Computed values

KAgBeF5 (C2/c)
functional: HSE
calculated smallest direct band-gap energy Eg,dir: 3.04 eV

Cs2KBi2Cl9 (P321)
functional: HSE
calculated smallest direct band-gap energy Eg,dir: 4.10 eV
calculated band gap with SOC: 2.95 eV
calculated smallest direct gap including spin–orbit coupling (SOC): 3.10 eV

RaTeF (C2/m, #12)
functional: r2SCAN+rVV10
calculated smallest direct band-gap energy Eg,dir: 1.68 eV
calculated band gap with SOC: 1.55 eV

CoClF2 (P-1, #2)
functional: HSE
calculated smallest direct band-gap energy Eg,dir: 3.30 eV

Ba3GaO4F (I4/mcm, #140)
functional: r²SCAN
calculated smallest direct band-gap energy Eg,dir: 4.80 eV

Cs2AgVTe4 (Fddd)
functional: HSE
calculated smallest direct band-gap energy Eg,dir: 1.71 eV
calculated band gap with SOC: 1.37 eV

AlS (P63/mmc)
functional: HSE
calculated smallest direct band-gap energy Eg,dir: 3.39 eV
calculated density: 2.01 g cm⁻³
E_hull (compound itself excluded from the hull): 1 meV per atom

Gd3BiO4Cl4 (Amm2)
functional: HSE
calculated smallest direct band-gap energy Eg,dir: 5.34 eV
calculated band gap with SOC: 4.94 eV

KNa2CrH6 (P2_1/c, #14)
functional: r²SCAN
calculated smallest direct band-gap energy Eg,dir: 3.26 eV

Fr2AgCuF6 (I4/mmm, #139)
functional: HSE
calculated smallest direct band-gap energy Eg,dir: 2.02 eV
calculated band gap with SOC: 1.84 eV

KSF5 (Cc)
functional: HSE
calculated smallest direct band-gap energy Eg,dir: 7.32 eV
calculated band gap with SOC: 7.24 eV

Ba2SiSe4 (Pnma)
functional: r2SCAN+rVV10
calculated smallest direct band-gap energy Eg,dir: 2.64 eV

SrMnO2Cl (Cmcm, #63)
functional: HSE
calculated smallest direct band-gap energy Eg,dir: 5.02 eV

CaHgSe2 (R-3m, #166)
functional: HSE
calculated smallest direct band-gap energy Eg,dir: 1.70 eV

Gd(SeO3)F (P-1, #2)
functional: HSE
calculated smallest direct band-gap energy Eg,dir: 5.82 eV

AgAlTeSe (Cc, #9)
functional: HSE
calculated smallest direct band-gap energy Eg,dir: 2.14 eV
calculated band gap with SOC: 2.04 eV
calculated smallest direct gap including spin–orbit coupling (SOC): 2.04 eV